Computed values

[r²SCAN] Cd2SiO4 (cadmium orthosilicate) [R-3]: density = 5.29 g/cm³, energy above competing phases = 62 meV/atom, cohesive energy = 4.61 eV/atom
[HSE06] SrAu4CuGa2 [R-3m]: density of states within about 0.4 eV of the Fermi level = 0.305 states/eV per atom
[r2SCAN+rVV10] HfTe3 (hafnium tritelluride) [P21/m], dilute In solute (remark: it replaces Hf): heat of solution at saturation = 1.19 eV, change of volume = 13.0 Å³ per solute atom
[r2SCAN+rVV10 with HSE06 band edges] monoclinic Sc2Si2O7(110)/tetragonal AgYTe2(100) heterojunction: valence offset (film less substrate) = -4.00 eV, conduction offset (film less substrate) = 0.95 eV
[r2SCAN+D3(BJ)] MoSTe [Cm], [010] axis strained uniaxially by -3%: calculated smallest direct gap = 1.330 eV
[r²SCAN] K2Na2Gd4Nb2O13 [C2/c]: energy above hull = 0.0 meV/atom, cohesive energy = 6.12 eV/atom, density = 5.64 g/cm³
[r²SCAN] half-Heusler TaFeSb [F-43m]: electron Frohlich coupling = 0.240, electron polaron binding = 10 meV, electron polaron mass = 0.37 m_e, hole Frohlich coupling = 0.388, hole polaron binding = 17 meV, hole polaron mass = 1.1 m_e
[HSE06] Li2BaSnO4 [I-42m]: energy of formation = -2.06 eV/atom